DFT results

Compound, Space group, System, Method, Result
α-germanium monotelluride, -, "substitutional Mg on the Ge site, in the growth that favours it most", r2SCAN+rVV10 with HSE06 band edges, midgap formation energy 0.36 eV
tetragonal HfTiAl2, P4/mmm, -, r2SCAN, reflectivity for light of wavelength 450 nm 47 %; reflectivity for light of wavelength 550 nm 48 %; reflectivity for light of wavelength 633 nm 52 %; reflectivity for light of wavelength 650 nm 52 %